Rb2NaCeF6 in I4/m / r²SCAN+U / d$_{NN}$(Na–F) 2.28 Å / d$_{NN}$(Ce–F) 2.29 Å / d$_{NN}$(Rb–F) 2.89 Å
Tb2Ni2In in Cmmm / DFT-r2SCAN / nearest-neighbour Ni–Ni distance 2.40 Å / d$_{NN}$(Tb–Ni) 2.82 Å / d$_{NN}$(Ni–In) 2.85 Å
AgBiMoO$_5$ in No. 15 / DFT-r2SCAN / d$_{NN}$(Mo–O) 1.76 Å / d$_{NN}$(Ag–O) 2.11 Å / d$_{NN}$(Bi–O) 2.24 Å
CoF$_6$RbSb in No. 143 / r²SCAN+U / d$_{NN}$(Co–F) 1.99 Å / d$_{NN}$(Sb–F) 2.07 Å / d$_{NN}$(Rb–F) 2.77 Å
B$_2$BaO$_5$Sr in No. 14 / DFT-r2SCAN / d$_{NN}$(B–O) 1.35 Å / d$_{NN}$(Sr–O) 2.46 Å / d$_{NN}$(Ba–O) 2.68 Å
Ba$_6$S$_{14}$Zn$_6$Zr in No. 140 / r²SCAN+rVV10 / d$_{NN}$(Zn–S) 2.28 Å / d$_{NN}$(Zr–S) 2.46 Å / d$_{NN}$(Ba–S) 3.13 Å
BaGa$_2$GeIn in No. 44 / DFT-r2SCAN / d$_{NN}$(Ga–Ge) 2.56 Å / nearest-neighbour Ga–Ga distance 2.72 Å / d$_{NN}$(In–Ga) 2.77 Å / d$_{NN}$(Ba–Ga) 3.49 Å
BaSrMgAs2 in Cmc21 / r²SCAN+rVV10 / d$_{NN}$(Mg–As) 2.67 Å / d$_{NN}$(Sr–As) 3.06 Å / d$_{NN}$(Ba–As) 3.20 Å
BaCuFTe in No. 129 / DFT-r2SCAN / d$_{NN}$(Ba–F) 2.66 Å / d$_{NN}$(Cu–Te) 2.67 Å
LiSrLaF6 in P3 / DFT-r2SCAN / d$_{NN}$(Li–F) 2.13 Å / d$_{NN}$(La–F) 2.39 Å / d$_{NN}$(Sr–F) 2.44 Å
Cl$_5$PbTl$_3$ in No. 76 / r²SCAN+rVV10 / d$_{NN}$(Pb–Cl) 2.80 Å / d$_{NN}$(Tl–Cl) 3.01 Å
EuCoOSe in P63mc / DFT-r2SCAN / d$_{NN}$(Co–O) 1.87 Å / d$_{NN}$(Eu–O) 2.37 Å / d$_{NN}$(Co–Se) 2.44 Å
C$_{16}$H$_9$F$_4$IN$_4$O in No. 2 / r²SCAN+rVV10 / nearest-neighbour C–C distance 1.38 Å / d$_{NN}$(C–I) 2.09 Å
Ag2GaAlO4 in I-4 / DFT-r2SCAN / d$_{NN}$(Al–O) 1.76 Å / d$_{NN}$(Ga–O) 1.84 Å / d$_{NN}$(Ag–O) 2.39 Å
BaFe2O(BO3)2 in R32 / r²SCAN+U / d$_{NN}$(B–O) 1.37 Å / d$_{NN}$(Fe–O) 1.78 Å / d$_{NN}$(Ba–O) 2.73 Å
Zr2RhPd in Amm2 / DFT-r2SCAN / d$_{NN}$(Zr–Rh) 2.69 Å / d$_{NN}$(Zr–Pd) 2.78 Å
Bi$_2$CsPb$_2$Rb in No. 44 / r²SCAN+rVV10 / nearest-neighbour Bi–Bi distance 3.05 Å / d$_{NN}$(Pb–Bi) 3.12 Å / d$_{NN}$(Rb–Pb) 4.03 Å / d$_{NN}$(Cs–Bi) 4.11 Å
ScHf7Zr2 in Cmmm / DFT-r2SCAN / nearest-neighbour Hf–Hf distance 2.79 Å / nearest-neighbour Zr–Zr distance 2.86 Å / d$_{NN}$(Hf–Zr) 2.96 Å / d$_{NN}$(Sc–Hf) 3.03 Å
Co$_5$La$_2$Ni$_5$ in No. 47 / DFT-r2SCAN / nearest-neighbour Co–Co distance 2.38 Å / d$_{NN}$(Co–Ni) 2.43 Å / d$_{NN}$(La–Co) 2.88 Å
KNa4H5 in C2/m / DFT-r2SCAN / d$_{NN}$(Na–H) 2.33 Å / d$_{NN}$(K–H) 2.64 Å
DyZnPO in R-3m / DFT-r2SCAN / d$_{NN}$(Dy–O) 2.24 Å / d$_{NN}$(Zn–P) 2.36 Å
CdGe$_2$Ho$_2$ in No. 127 / DFT-r2SCAN / nearest-neighbour Ge–Ge distance 2.49 Å / d$_{NN}$(Cd–Ge) 2.88 Å / d$_{NN}$(Ho–Ge) 2.92 Å
Ca$_2$F$_9$HgTl$_3$ in No. 164 / DFT-r2SCAN / d$_{NN}$(Ca–F) 2.20 Å / d$_{NN}$(Hg–F) 2.28 Å / d$_{NN}$(Tl–F) 2.94 Å
CuFeZr$_2$ in No. 123 / DFT-r2SCAN / d$_{NN}$(Zr–Cu) 2.80 Å / d$_{NN}$(Zr–Fe) 2.80 Å
Rb2KAgCl4 in Cmcm / r²SCAN+rVV10 / d$_{NN}$(Ag–Cl) 2.59 Å / d$_{NN}$(Rb–Cl) 3.10 Å / d$_{NN}$(K–Cl) 3.24 Å
CuMg in No. 221 / DFT-r2SCAN / d$_{NN}$(Mg–Cu) 2.70 Å
Ca2LaCu4Ga2 in C2/m / DFT-r2SCAN / d$_{NN}$(Cu–Ga) 2.48 Å / d$_{NN}$(La–Cu) 2.96 Å / d$_{NN}$(Ca–Cu) 2.97 Å
indium monosulfide (InS) in No. 166 / DFT-r2SCAN / d$_{NN}$(In–S) 2.66 Å
Se$_6$Tl$_2$U$_2$Zr in No. 12 / r²SCAN+rVV10 / d$_{NN}$(Zr–Se) 2.73 Å / d$_{NN}$(U–Se) 2.90 Å / d$_{NN}$(Tl–Se) 3.24 Å
Ca3AuZn3 in C2/m / DFT-r2SCAN / nearest-neighbour Zn–Zn distance 2.54 Å / d$_{NN}$(Au–Zn) 2.61 Å / d$_{NN}$(Ca–Zn) 3.09 Å
AgMnS$_4$Ta in No. 74 / DFT-r2SCAN / d$_{NN}$(Ta–S) 2.45 Å / d$_{NN}$(Ag–S) 2.46 Å / d$_{NN}$(Mn–S) 2.47 Å
IrMg$_2$RhSn$_4$ in No. 38 / DFT-r2SCAN / d$_{NN}$(Rh–Sn) 2.72 Å / d$_{NN}$(Ir–Sn) 2.73 Å / d$_{NN}$(Mg–Rh) 2.80 Å / d$_{NN}$(Mg–Ir) 2.81 Å